hybrid DFT (HSE06) predicts that trigonal HgMgTe6Zn4 in P3m1 has a calculated electronic band gap of 1.4 eV. DFT (r2SCAN) gives monoclinic Nb3O9Th in P2_1/m a thorium electric field gradient (Vzz) of 34.8 ×10²¹ V/m², an EFG asymmetry parameter η at the Th site of 0.07, a magnitude of the Th quadrupole coupling constant of 2614 MHz and a highest pure quadrupole resonance frequency of thorium of 783 MHz. DFT (r2SCAN) gives the (2 1 0) cubic IrMoTi2 surface in Fm-3m a work function φ of 4.0 eV. r²SCAN+rVV10 predicts that the (0001) rhombohedral Se3Te3 surface in R-3 has a specific surface energy of 0.2 J m⁻².